Simulation summary

crystal & space group & theory & result \\
\hline
Tl$_2$Se & P$\bar{3}$m1 & WC & volume of the conventional unit cell 94.11 Å³; number of formula units Z 1 \\
D019 Ti$_3$Al & - & SevenNet-l3i5 (machine-learned potential) & cell volume (8 atoms) 133.4 Å³ \\
Hf$_2$Zn$_2$Sn & Cmmm & HSE06 & volume of the unit cell (Z = 2) 186.4 Å³ \\
MoTcO4Cl2 & P21/m & r2SCAN+rVV10 & unit cell volume 335.0 Å³; number of formula units Z 2 \\
W$_4$SSe$_7$ & P3m1 & PET-MAD-S 1.6+D3(BJ) (machine-learned potential) & unit cell volume 244.9 Å³; number of formula units Z 1; volume per atom 20.40 Å³ \\
HgSe$_2$ & Fm$\bar{3}$m & SevenNet-l3i5 (machine-learned potential) & cell volume V 301.4 Å³; number of formula units Z 4 \\
zinc blende CdS & - & r2SCAN & unit cell volume (Z = 4) 202.4 Å³ \\
RbC$_4$O$_3$N$_2$H$_4$I & P2$_1$/c & r2SCAN & cell volume 900.6 Å³; number of atoms in the cell 60; volume per atom 15.01 Å³ \\